Calculated properties

Formula & Space group & Functional & Remark & Result \\
\hline
WCuAl₂ & Cmmm, no. 65 & DFT (r2SCAN) & - & E_above_hull 111 meV/atom; E_coh 4.84 eV per atom; electronic DOS g(EF) 0.36 per eV per atom; unrenormalized Sommerfeld coefficient γ0 3.40 mJ/(mol K²); volumetric mass density 8.71 g/cm3; formation energy per atom including spin-orbit coupling -0.073 eV per atom \\
AgAuCd₂ & Fm3̄m, no. 225 & DFT (r2SCAN) & - & E_above_hull 3 meV/atom; E_coh 2.27 eV per atom; electronic DOS g(EF) 0.24 per eV per atom; unrenormalized Sommerfeld coefficient γ0 2.28 mJ/(mol K²); volumetric mass density 11.75 g/cm3; formation energy per atom including spin-orbit coupling -0.160 eV per atom \\
Eu₆ReO₁₂ & R3̄, no. 148 & DFT (r2SCAN) & - & E_above_hull 0.0 meV/atom; E_coh 5.83 eV per atom; electronic DOS g(EF) 0.63 per eV per atom; unrenormalized Sommerfeld coefficient γ0 28.1 mJ/(mol K²); volumetric mass density 7.76 g/cm3; formation energy per atom including spin-orbit coupling -2.964 eV per atom \\
NiPd₄In & C2/m, no. 12 & DFT (r2SCAN) & - & E_above_hull 89 meV/atom; E_coh 4.16 eV per atom; electronic DOS g(EF) 0.53 per eV per atom; unrenormalized Sommerfeld coefficient γ0 7.44 mJ/(mol K²); volumetric mass density 11.02 g/cm3 \\
CaZr₂Pd₉ & P4/mmm, no. 123 & DFT (r2SCAN) & - & E_above_hull 0.0 meV/atom; E_coh 4.96 eV per atom; electronic DOS g(EF) 0.26 per eV per atom; unrenormalized Sommerfeld coefficient γ0 7.4 mJ/(mol K²); volumetric mass density 9.99 g/cm3 \\
Ti6Fe5Ni & Cmmm & DFT (r2SCAN) & - & E_above_hull 14 meV/atom; E_coh 4.92 eV per atom; electronic DOS g(EF) 0.49 per eV per atom; unrenormalized Sommerfeld coefficient γ0 13.9 mJ/(mol K²); volumetric mass density 6.56 g/cm3 \\
MgZr₂In & I4/mmm, no. 139 & DFT (r2SCAN) & - & E_above_hull 43 meV/atom; E_coh 4.11 eV per atom; electronic DOS g(EF) 0.72 per eV per atom; unrenormalized Sommerfeld coefficient γ0 6.76 mJ/(mol K²); volumetric mass density 6.11 g/cm3 \\
Ti₃GaN & P4/mbm, no. 127 & DFT (r2SCAN) & - & E_above_hull 75 meV/atom; E_coh 5.44 eV per atom; electronic DOS g(EF) 0.58 per eV per atom; unrenormalized Sommerfeld coefficient γ0 6.80 mJ/(mol K²); volumetric mass density 5.52 g/cm3 \\
Zr2CN & R-3m & DFT (r2SCAN) & - & E_above_hull 8 meV/atom; E_coh 7.47 eV per atom; electronic DOS g(EF) 0.25 per eV per atom; unrenormalized Sommerfeld coefficient γ0 2.32 mJ/(mol K²); volumetric mass density 6.88 g/cm3 \\
CoGe₃ & I4₁/acd, no. 142 & DFT (r2SCAN) & - & E_above_hull 140 meV/atom; E_coh 4.00 eV per atom; electronic DOS g(EF) 0.37 per eV per atom; unrenormalized Sommerfeld coefficient γ0 3.52 mJ/(mol K²); volumetric mass density 7.42 g/cm3 \\
SrLa₂MgRh & P4/mmm, no. 123 & DFT (r2SCAN) & - & E_above_hull 81 meV/atom; E_coh 3.69 eV per atom; electronic DOS g(EF) 0.58 per eV per atom; unrenormalized Sommerfeld coefficient γ0 6.90 mJ/(mol K²); volumetric mass density 4.82 g/cm3 \\
MnPa₂SeS₄ & C2/m, no. 12 & DFT (r2SCAN) & - & E_above_hull 37 meV/atom; E_coh 5.44 eV per atom; electronic DOS g(EF) 0.09 per eV per atom; unrenormalized Sommerfeld coefficient γ0 1.76 mJ/(mol K²); volumetric mass density 7.11 g/cm3; formation energy per atom including spin-orbit coupling -1.654 eV per atom \\
MgSc₂NbN₄ & P2/m, no. 10 & DFT (r2SCAN) & - & E_above_hull 32 meV/atom; E_coh 6.14 eV per atom; electronic DOS g(EF) 0.16 per eV per atom; unrenormalized Sommerfeld coefficient γ0 2.96 mJ/(mol K²); volumetric mass density 5.05 g/cm3 \\
SrSn₂ & P3̄m1, no. 164 & DFT (r2SCAN) & - & E_above_hull 12 meV/atom; E_coh 3.36 eV per atom; electronic DOS g(EF) 0.09 per eV per atom; unrenormalized Sommerfeld coefficient γ0 0.60 mJ/(mol K²); volumetric mass density 5.43 g/cm3; formation energy per atom including spin-orbit coupling -0.593 eV per atom \\
Ni4Zn3Sn & I4/mmm & DFT (r2SCAN) & - & E_above_hull 53 meV/atom; E_coh 3.48 eV per atom; electronic DOS g(EF) 0.58 per eV per atom; unrenormalized Sommerfeld coefficient γ0 11.04 mJ/(mol K²); volumetric mass density 9.12 g/cm3; formation energy per atom including spin-orbit coupling -0.190 eV per atom \\
Sc₃BiP₂ & P6₃/mmc, no. 194 & DFT (r2SCAN) & - & E_above_hull 6 meV/atom; E_coh 4.93 eV per atom; electronic DOS g(EF) 0.38 per eV per atom; unrenormalized Sommerfeld coefficient γ0 5.34 mJ/(mol K²); volumetric mass density 5.30 g/cm3; formation energy per atom including spin-orbit coupling -1.403 eV per atom \\
Rb3Ce2HfSe6 & C2/m & r2SCAN+rVV10 & - & E_above_hull 49 meV/atom; E_coh 4.64 eV per atom; electronic DOS g(EF) 0.51 per eV per atom; unrenormalized Sommerfeld coefficient γ0 14.4 mJ/(mol K²); volumetric mass density 5.39 g/cm3; formation energy per atom including spin-orbit coupling -1.799 eV per atom \\
ZrRuAl2 & P4/mmm & DFT (r2SCAN) & - & E_above_hull 100 meV/atom; E_coh 5.42 eV per atom; electronic DOS g(EF) 0.68 per eV per atom; unrenormalized Sommerfeld coefficient γ0 6.44 mJ/(mol K²); volumetric mass density 6.31 g/cm3 \\
Er₃Os & Pnma, no. 62 & DFT (r2SCAN) & 4f levels left out & E_above_hull 0.0 meV/atom; electronic DOS g(EF) 0.62 per eV per atom; unrenormalized Sommerfeld coefficient γ0 5.80 mJ/(mol K²); volumetric mass density 11.32 g/cm3; formation energy per atom including spin-orbit coupling -0.348 eV per atom \\
Fe9Se8 & P4mm & DFT (r2SCAN) & - & E_above_hull 37 meV/atom; E_coh 4.01 eV per atom; electronic DOS g(EF) 0.24 per eV per atom; unrenormalized Sommerfeld coefficient γ0 9.7 mJ/(mol K²); volumetric mass density 5.39 g/cm3 \\
Mg₈NiPt₂ & Immm, no. 71 & DFT (r2SCAN) & - & E_above_hull 64 meV/atom; E_coh 3.12 eV per atom; electronic DOS g(EF) 0.32 per eV per atom; unrenormalized Sommerfeld coefficient γ0 8.2 mJ/(mol K²); volumetric mass density 5.43 g/cm3; formation energy per atom including spin-orbit coupling -0.407 eV per atom \\
TiNb₃V₈ & P3m1, no. 156 & DFT (r2SCAN) & - & E_above_hull 21 meV/atom; E_coh 5.14 eV per atom; electronic DOS g(EF) 1.22 per eV per atom; unrenormalized Sommerfeld coefficient γ0 34.4 mJ/(mol K²); volumetric mass density 6.79 g/cm3 \\
Ta₆TeSe₂ & C2/m, no. 12 & r2SCAN+rVV10 & - & E_above_hull 7 meV/atom; E_coh 6.88 eV per atom; electronic DOS g(EF) 0.67 per eV per atom; unrenormalized Sommerfeld coefficient γ0 14.31 mJ/(mol K²); volumetric mass density 12.61 g/cm3; formation energy per atom including spin-orbit coupling -0.445 eV per atom \\
CrRu2Zn2 & I4/mmm & DFT (r2SCAN) & - & E_above_hull 100 meV/atom; E_coh 3.80 eV per atom; electronic DOS g(EF) 0.80 per eV per atom; unrenormalized Sommerfeld coefficient γ0 9.35 mJ/(mol K²); volumetric mass density 9.63 g/cm3 \\